Simulation summary

1. LiMgAsO4 (I-4, tetragonal): HSEsol mean electron mass 0.48 electron masses
2. CdHgZnS3 (P3m1): PBEsol mean electron mass 0.07 electron masses
3. Sr3Mg2Ag2Sb4 (P-3m1, trigonal): TASK mean electron mass 0.32 electron masses
4. CaMg30ZnO32 (P4/mmm): r²SCAN mean electron mass 0.37 electron masses